{"compound": "AgIn2 with Fe on 4 of 8 Ag sites", "method": "DFT-r2SCAN", "remark": "it fails the test of stability", "volumetric change from elements to compound [%]": -7.04, "ΔH_f [eV/atom]": 0.0474, "energy above the convex hull of competing phases [eV/atom]": 0.0691}
{"compound": "Co3Sn2 alloyed with Pd at 4 of 12 Co positions and Zn at 2 of 8 Sn positions", "method": "DFT-r2SCAN", "remark": "it fails the test of stability", "volumetric change from elements to compound [%]": -7.33, "ΔH_f [eV/atom]": -0.133, "energy above the convex hull of competing phases [eV/atom]": 0.12}
{"compound": "pure AuPb3", "method": "DFT-r2SCAN", "volumetric change from elements to compound [%]": -0.934, "ΔH_f [kJ/mol]": -24.24, "energy above the convex hull of competing phases [kJ/mol]": -0.60, "E [GPa]": 31.9, "B [GPa]": 53, "isotropic shear modulus G [GPa]": 11}
{"compound": "Au4Al alloyed with Zn at 5 of 16 Au positions and Sn at 1 of 4 Al positions", "method": "DFT-r2SCAN", "remark": "it fails the test of stability", "volumetric change from elements to compound [%]": 1.64, "ΔH_f [eV/atom]": -0.2164, "energy above the convex hull of competing phases [eV/atom]": 0.0490}
{"compound": "Pb-substituted Cu11Sb3 (1 of 6 Sb sites)", "method": "DFT-r2SCAN", "volumetric change from elements to compound [%]": -10.4, "ΔH_f [eV/atom]": 0.1004, "energy above the convex hull of competing phases [eV/atom]": 0.101}
{"compound": "Bi-substituted NiAl (1 of 10 Al sites)", "method": "DFT-r2SCAN", "remark": "it fails the test of stability", "volumetric change from elements to compound [%]": -13.27, "ΔH_f [eV/atom]": -0.4954, "energy above the convex hull of competing phases [eV/atom]": 0.1237}
{"compound": "Au-substituted Cu3Al (9 of 18 Cu sites)", "method": "DFT-r2SCAN", "volumetric change from elements to compound [%]": -2.84, "ΔH_f [eV/atom]": -0.244, "energy above the convex hull of competing phases [eV/atom]": -0.010}
{"compound": "Sn-substituted Ni3In (3 of 6 In sites)", "method": "DFT-r2SCAN", "volumetric change from elements to compound [%]": -14.0, "ΔH_f [eV/atom]": -0.110, "energy above the convex hull of competing phases [eV/atom]": 0.029}
{"compound": "FeSn alloyed with Co at 4 of 12 Fe positions and In at 5 of 12 Sn positions", "method": "DFT-r2SCAN", "remark": "it fails the test of stability", "volumetric change from elements to compound [%]": -6.39, "ΔH_f [eV/atom]": 0.00393, "energy above the convex hull of competing phases [eV/atom]": 0.082}
{"compound": "Ni3Sn2 with Zn on 1 of 12 Ni sites and In on 2 of 8 Sn sites", "method": "DFT-r2SCAN", "volumetric change from elements to compound [%]": -13.1, "ΔH_f [eV/atom]": -0.236, "energy above the convex hull of competing phases [eV/atom]": 0.022}
{"compound": "AuGa alloyed with Pt at 4 of 12 Au positions and Pb at 6 of 12 Ga positions", "method": "DFT-r2SCAN", "remark": "it fails the test of stability", "volumetric change from elements to compound [%]": -0.750, "ΔH_f [eV/atom]": -0.260, "energy above the convex hull of competing phases [eV/atom]": 0.050}
{"compound": "Cu3Sn with Bi on 2 of 10 Sn sites", "method": "DFT-r2SCAN", "volumetric change from elements to compound [%]": -9.48, "ΔH_f [eV/atom]": 0.0380, "energy above the convex hull of competing phases [eV/atom]": 0.059}
{"compound": "Cu-substituted AuSn (3 of 10 Au sites)", "method": "DFT-r2SCAN", "volumetric change from elements to compound [%]": 0.00745, "ΔH_f [eV/atom]": -0.157, "energy above the convex hull of competing phases [eV/atom]": -0.0026}
{"compound": "pure Pd5Al", "method": "DFT-r2SCAN", "volumetric change from elements to compound [%]": -3.07, "ΔH_f [kJ/mol]": -274.2, "energy above the convex hull of competing phases [kJ/mol]": -31.8}
{"compound": "NiBi2 alloyed with Cu at 3 of 8 Ni positions and Pb at 6 of 16 Bi positions", "method": "DFT-r2SCAN", "volumetric change from elements to compound [%]": -8.69, "ΔH_f [eV/atom]": 0.0472, "energy above the convex hull of competing phases [eV/atom]": 0.0472}
{"compound": "Au3In alloyed with Ag at 4 of 18 Au positions and Sb at 2 of 6 In positions", "method": "DFT-r2SCAN", "volumetric change from elements to compound [%]": -6.88, "ΔH_f [eV/atom]": -0.0845, "energy above the convex hull of competing phases [eV/atom]": 0.019}
{"compound": "Ni2Al3 with Au on 1 of 8 Ni sites and Zn on 5 of 12 Al sites", "method": "DFT-r2SCAN", "remark": "it fails the test of stability", "volumetric change from elements to compound [%]": 1.31, "ΔH_f [eV/atom]": -0.407, "energy above the convex hull of competing phases [eV/atom]": 0.10}
{"compound": "pure Pd3Ga7", "method": "DFT-r2SCAN", "volumetric change from elements to compound [%]": -5.59, "ΔH_f [kJ/mol]": -406.5, "energy above the convex hull of competing phases [kJ/mol]": -21.9, "E [GPa]": 137.200, "B [GPa]": 108.8, "isotropic shear modulus G [GPa]": 53.2}
{"compound": "Fe3Sn with Bi on 2 of 6 Sn sites", "method": "DFT-r2SCAN", "remark": "it fails the test of stability", "volumetric change from elements to compound [%]": -10.57, "ΔH_f [eV/atom]": 0.1206, "energy above the convex hull of competing phases [eV/atom]": 0.1206}
{"compound": "Cu9Al4 alloyed with Ni at 7 of 36 Cu positions and Ga at 8 of 16 Al positions", "method": "DFT-r2SCAN", "volumetric change from elements to compound [%]": -7.91, "ΔH_f [eV/atom]": -0.2300, "energy above the convex hull of competing phases [eV/atom]": 0.0265}
{"compound": "AuSn with Cu on 5 of 10 Au sites and Bi on 5 of 10 Sn sites", "method": "DFT-r2SCAN", "remark": "it fails the test of stability", "volumetric change from elements to compound [%]": -5.18, "ΔH_f [eV/atom]": -0.0408, "energy above the convex hull of competing phases [eV/atom]": 0.0556}
{"compound": "Bi-substituted Cu4Al (1 of 4 Al sites)", "method": "DFT-r2SCAN", "remark": "it fails the test of stability", "volumetric change from elements to compound [%]": -3.30, "ΔH_f [eV/atom]": -0.0027, "energy above the convex hull of competing phases [eV/atom]": 0.1184}
{"compound": "Pd5Ga3", "method": "DFT-r2SCAN", "volumetric change from elements to compound [%]": -11.9, "ΔH_f [kJ/mol]": -496.8, "energy above the convex hull of competing phases [kJ/mol]": 10.4, "E [GPa]": 119, "B [GPa]": 162, "isotropic shear modulus G [GPa]": 43}
{"compound": "PtAl with Au on 2 of 12 Pt sites", "method": "DFT-r2SCAN", "volumetric change from elements to compound [%]": -6.39, "ΔH_f [eV/atom]": -0.994, "energy above the convex hull of competing phases [eV/atom]": 0.015}